crystal & symmetry & case & functional & remark & result \\
\hline
Hf₅VFe₄ & #123 & - & DFT (r2SCAN) & - & convex hull distance ΔE_hull 51 meV/atom; cohesive energy 5.62 eV per atom; D(EF) 0.33 per eV per atom; bare electronic specific heat coefficient γ 7.7 mJ/(mol K²); mass per unit volume 12.05 g/cm3; energy of formation including the spin-orbit interaction -0.122 eV per atom \\
Ag₃In & #139 & - & DFT (r2SCAN) & - & convex hull distance ΔE_hull 10 meV/atom; cohesive energy 2.80 eV per atom; D(EF) 0.27 per eV per atom; bare electronic specific heat coefficient γ 2.52 mJ/(mol K²); mass per unit volume 9.92 g/cm3 \\
CsTbCdSe₃ & #63 & - & r2SCAN+rVV10 & - & constant-volume heat capacity (Cv, 50 K) 75.0 J/(mol K); constant-volume heat capacity (Cv, 100 K) 118.8 J/(mol K); constant-volume heat capacity (Cv, 200 K) 140.4 J/(mol K); constant-volume heat capacity (Cv, 298 K) 145.2 J/(mol K); constant-volume heat capacity (Cv, 600 K) 148.8 J/(mol K); constant-volume heat capacity (Cv, 1000 K) 149.4 J/(mol K) \\
TaCoRuAl & #216 & - & DFT (r2SCAN) & - & convex hull distance ΔE_hull 73 meV/atom; cohesive energy 6.24 eV per atom; D(EF) 0.30 per eV per atom; bare electronic specific heat coefficient γ 2.80 mJ/(mol K²); mass per unit volume 10.98 g/cm3; energy of formation including the spin-orbit interaction -0.596 eV per atom \\
Ca₂Pd₂O₅ & #6 & - & PET-MAD, harmonic, on a structure that the potential relaxed and DFT didn't & - & upper edge divided by lower edge of the lowest-frequency gap in the phonon spectrum computed with a machine-learning force field (1 without a gap) 1; ZPE (MLIP) 63.6 meV/atom; S_vib (298 K, MLIP) 168.3 J/(mol K) \\
Ba2U3S8 & C2/m & - & r2SCAN+rVV10 & - & convex hull distance ΔE_hull 87 meV/atom; cohesive energy 5.61 eV per atom; D(EF) 0.31 per eV per atom; bare electronic specific heat coefficient γ 9.5 mJ/(mol K²); mass per unit volume 5.19 g/cm3; energy of formation including the spin-orbit interaction -1.990 eV per atom \\
CaMg₂Ni & #63 & - & DFT (r2SCAN) & - & convex hull distance ΔE_hull 43 meV/atom; cohesive energy 2.64 eV per atom; D(EF) 0.64 per eV per atom; bare electronic specific heat coefficient γ 6.04 mJ/(mol K²); mass per unit volume 2.80 g/cm3 \\
TiPtP & P-62m & - & DFT (r2SCAN) & - & convex hull distance ΔE_hull 82 meV/atom; cohesive energy 5.59 eV per atom; D(EF) 0.66 per eV per atom; bare electronic specific heat coefficient γ 4.65 mJ/(mol K²); mass per unit volume 10.42 g/cm3; energy of formation including the spin-orbit interaction -0.994 eV per atom \\
BaPd₅Ga₃ & #63 & - & DFT (r2SCAN) & - & convex hull distance ΔE_hull 50 meV/atom; cohesive energy 4.13 eV per atom; D(EF) 0.42 per eV per atom; bare electronic specific heat coefficient γ 9.00 mJ/(mol K²); mass per unit volume 8.57 g/cm3 \\
Ca2Rh5GaSi2 & P4/mbm & - & DFT (r2SCAN) & - & convex hull distance ΔE_hull 24 meV/atom; cohesive energy 5.20 eV per atom; D(EF) 0.26 per eV per atom; bare electronic specific heat coefficient γ 6.1 mJ/(mol K²); mass per unit volume 7.60 g/cm3 \\
TbNi₄P₂ & #136 & - & DFT (r2SCAN) & - & convex hull distance ΔE_hull 12 meV/atom; D(EF) 0.73 per eV per atom; bare electronic specific heat coefficient γ 11.97 mJ/(mol K²); mass per unit volume 8.47 g/cm3 \\
Ag₂BeSiS₄ & #82 & - & r2SCAN+rVV10, harmonic, at constant volume & - & harmonic vibrational heat capacity at 298 K calculated with r2SCAN 168.8 J/(mol K) \\
RuCo3 & P-6m2 & (11-20) surface, 6.4 Å film & PBEsol+DMFT & - & Sommerfeld coefficient 88.44 mJ/(mol K²) \\
TmRuSi & #62 & - & DFT (r2SCAN) & - & convex hull distance ΔE_hull 0.0 meV/atom; D(EF) 0.72 per eV per atom; bare electronic specific heat coefficient γ 5.07 mJ/(mol K²); mass per unit volume 9.57 g/cm3 \\
B2 TiCo & Pm-3m & - & PBEsol+DMFT & - & Sommerfeld coefficient 10.718 mJ/(mol K²) \\
Sc₃MnAl₃Sn₂ & #189 & - & DFT (r2SCAN) & - & convex hull distance ΔE_hull 59 meV/atom; cohesive energy 4.13 eV per atom; D(EF) 0.53 per eV per atom; bare electronic specific heat coefficient γ 11.16 mJ/(mol K²); mass per unit volume 4.78 g/cm3; energy of formation including the spin-orbit interaction -0.505 eV per atom \\
Y₄CoZn & #15 & - & DFT (r2SCAN) & - & convex hull distance ΔE_hull 52 meV/atom; cohesive energy 3.90 eV per atom; D(EF) 0.72 per eV per atom; bare electronic specific heat coefficient γ 10.20 mJ/(mol K²); mass per unit volume 5.16 g/cm3 \\
Ni3PtZn4 & P4/mmm & - & r2SCAN, harmonic & - & edge wavenumber ratio ν_high/ν_low for the first gap in the r2SCAN lattice vibration spectrum (1 in the absence of a gap) 1; r2SCAN zero-point vibrational energy 31.5 meV/atom; vibrational contribution to the entropy at 298 K using the r²SCAN functional 260.0 J/(mol K) \\
BaFeNiP2 & I-4m2 & double counting: fixed, bands: pbesol, kelvin: 600 & PBEsol+DMFT at 600 K with a fixed double counting & - & magnetic-ion character at the poorer band edge in DMFT, set to 0 if gapless or if a wide band determines the gap 0.00 %; electronic heat capacity coefficient by DMFT 22.5 mJ/(mol K²) \\
Ba₃Rh₂Sn₂ & #57 & - & DFT (r2SCAN) & - & convex hull distance ΔE_hull 15 meV/atom; cohesive energy 3.98 eV per atom; D(EF) 0.56 per eV per atom; bare electronic specific heat coefficient γ 9.24 mJ/(mol K²); mass per unit volume 6.75 g/cm3; energy of formation including the spin-orbit interaction -0.619 eV per atom \\
CaScAgAu & #99 & - & DFT (r2SCAN) & - & convex hull distance ΔE_hull 27 meV/atom; cohesive energy 3.66 eV per atom; D(EF) 0.70 per eV per atom; bare electronic specific heat coefficient γ 6.64 mJ/(mol K²); mass per unit volume 7.40 g/cm3; energy of formation including the spin-orbit interaction -0.580 eV per atom \\
amorphous Fe₆₉Ni₁₇P₁₄ alloy & - & - & DFT (r2SCAN) & a learned potential made the glass; some cells are partly ordered & vibrational entropy at 300 K 3.48 k_B per atom; vibrational zero-point energy 38.5 meV/atom \\
HfTa₂AlC₂ & #194 & - & DFT (r2SCAN) & - & convex hull distance ΔE_hull 2 meV/atom; cohesive energy 7.62 eV per atom; D(EF) 0.25 per eV per atom; bare electronic specific heat coefficient γ 3.48 mJ/(mol K²); mass per unit volume 11.94 g/cm3; energy of formation including the spin-orbit interaction -0.770 eV per atom \\
La₅Nb₂O₁₂ & #12 & +1.5% uniaxial strain along [100] & PBEsol+DMFT & - & Sommerfeld coefficient 6.40 mJ/(mol K²) \\
Ta3Ti3Ge2 & R32 & 1 + 1 superlattice & PBEsol+DMFT & - & Sommerfeld coefficient 27.192 mJ/(mol K²) \\
Ag₂GeTe₃ & #36 & - & r2SCAN+rVV10 & - & constant-volume heat capacity (Cv, 50 K) 78.0 J/(mol K); constant-volume heat capacity (Cv, 100 K) 118.8 J/(mol K); constant-volume heat capacity (Cv, 200 K) 140.4 J/(mol K); constant-volume heat capacity (Cv, 298 K) 145.2 J/(mol K); constant-volume heat capacity (Cv, 600 K) 148.8 J/(mol K); constant-volume heat capacity (Cv, 1000 K) 149.4 J/(mol K) \\
VCrPt14 & P4/mmm & - & DFT (r2SCAN) & - & convex hull distance ΔE_hull 15 meV/atom; cohesive energy 5.72 eV per atom; D(EF) 1.16 per eV per atom; bare electronic specific heat coefficient γ 43.7 mJ/(mol K²); mass per unit volume 19.59 g/cm3; energy of formation including the spin-orbit interaction -0.228 eV per atom \\
Ho₂YbSe₄ & #62 & - & r2SCAN+rVV10 & 4f levels left out & convex hull distance ΔE_hull 0.0 meV/atom; D(EF) 0.36 per eV per atom; bare electronic specific heat coefficient γ 6.02 mJ/(mol K²); mass per unit volume 7.58 g/cm3; energy of formation including the spin-orbit interaction -2.212 eV per atom \\
calcium hexaborate (CaB6O10) & #14 & - & DFT (r2SCAN) & - & constant-volume heat capacity (Cv, 50 K) 27 J/(mol K); constant-volume heat capacity (Cv, 100 K) 75 J/(mol K); constant-volume heat capacity (Cv, 200 K) 153 J/(mol K); constant-volume heat capacity (Cv, 298 K) 216 J/(mol K); constant-volume heat capacity (Cv, 600 K) 332 J/(mol K); constant-volume heat capacity (Cv, 1000 K) 382 J/(mol K) \\
Zr₂AgAl₂ & #127 & - & DFT (r2SCAN) & - & convex hull distance ΔE_hull 43 meV/atom; cohesive energy 4.69 eV per atom; D(EF) 0.33 per eV per atom; bare electronic specific heat coefficient γ 3.95 mJ/(mol K²); mass per unit volume 5.99 g/cm3 \\
Fe₃Co₂Al₃ & #160 & - & DFT (r2SCAN) & - & convex hull distance ΔE_hull 112 meV/atom; cohesive energy 4.53 eV per atom; D(EF) 0.31 per eV per atom; bare electronic specific heat coefficient γ 5.84 mJ/(mol K²); mass per unit volume 6.58 g/cm3 \\
ErRu₂Sn & #139 & - & PBEsol+DMFT & - & Sommerfeld coefficient 11.356 mJ/(mol K²) \\